DFT (r2SCAN) gives Y6Ag5Zn (No. 65) an E_form of -0.33 eV/atom.
r²SCAN+rVV10 predicts that AgGaSn2Bi4 (No. 8) has an E_form of 0.01 eV/atom.
optB86b-vdW gives Hf2Mn3Fe (No. 166) (remark: doubtful: it includes the strain energy of another functional's geometry) an E_form of -0.31 eV/atom.
DFT (r2SCAN) predicts that ZrPd2Ge3 (No. 139) has an E_form of -0.45 eV/atom.